Computed values

With r²SCAN, we obtain for monoclinic Al3 As1 Ga1 N3 [#8] (at 8 GPa) a longest distance from N to its first shell of neighbours of 2.077 Å and a change in volume of -5.121 %.